r2SCAN with HSE06 band edges predicts that S at the Cl position (SCl) in BaSbO2Cl (Cmcm, orthorhombic) (growth conditions most conducive to defect formation) has a formation energy with Fermi level in mid gap of 0.18 eV.